Cs<sub>2</sub>Sn<sub>2</sub>O<sub>3</sub> (I4/mmm) by r2SCAN+rVV10 → hole mass in the heaviest direction 0.56 mₑ, holes' distance to the next band at their edge 0.57 eV, electrons' least distance to the next band, among the states near their edge 0.00 eV, holes' least distance to the next band, among the states near their edge 0.46 eV, distance from the electrons' edge to the other spin's 0.00 eV, distance from the holes' edge to the other spin's 0.00 eV
KAcSiSe<sub>4</sub> (P2<sub>1</sub>) by r2SCAN+rVV10 → volume 29.6 Å³/atom
BiSnI2 (R-3m) by r2SCAN+rVV10 → density 6.07 g/cm³, energy above competing phases 27 meV/atom, cohesive energy 2.60 eV/atom
CsLiZnSe<sub>2</sub> (I-4m2) by r2SCAN+rVV10 → lowest optical vibration 63 cm⁻¹, highest vibration at Γ, with the longitudinal shift 393 cm⁻¹, frequency of Li in step with its own copies 364 cm⁻¹